DFT results

- LuScS$_{2}$F$_{2}$ (space group Imma): GGA-PBEsol unit cell volume 340.7 Å³, number of formula units Z 4
- Mn$_{7}$B$_{8}$ (space group Cm): GGA-PBE unit-cell volume (Z = 2) 254.1 Å³, volume per atom 8.470 Å³